Simulation summary

Cu2ZnSnSe3S in P1 by r2SCAN -> E_form -0.5 eV atom⁻¹